Simulation summary

* K3RbCl4 (Cmmm): r2SCAN unit-cell volume 518.8 Å³, number of formula units Z 2
* tetragonal Mn2NiAu (P4/mmm, tetragonal): LDA volume of the unit cell (4 atoms) 52.66 Å³
* Na4ZrCO6 (C2): PBE unit cell volume (Z = 2) 353.7 Å³
* Ni4BC (I422): r2SCAN unit cell volume 101.8 Å³, number of formula units Z 2
* orthorhombic MnCoGe: r2SCAN unit cell volume 155.7 Å³, number of atoms in the cell 12, volume per atom 12.97 Å³
* Ba2Zn3F10 (C2/m): r2SCAN unit cell volume (60 atoms) 817.2 Å³, volume per atom 13.62 Å³
* orthorhombic GaLuO3 (Imm2, orthorhombic): MACE-MPA-0 (machine-learned potential) unit-cell volume 227.7 Å³, number of atoms in the cell 20, volume per atom 11.39 Å³
* orthorhombic Zn2Ge5N8 (Pmn21, orthorhombic): r2SCAN cell volume V (30 atoms) 350.4 Å³, volume per atom 11.68 Å³
* hcp Co: r2SCAN unit cell volume (2 atoms) 21.24 Å³
* tetragonal Pb5STe4 (I4/mmm, tetragonal): GFN1-xTB (tight binding) volume of the conventional unit cell 574.1 Å³, number of formula units Z 2
* tetragonal BePbZn2S4 (I-42m, tetragonal): PBEsol unit-cell volume (Z = 2) 325.3 Å³
* triclinic Sn6Te4S5 (P1, triclinic): r2SCAN+rVV10 volume of the unit cell 410.1 Å³, number of atoms in the cell 15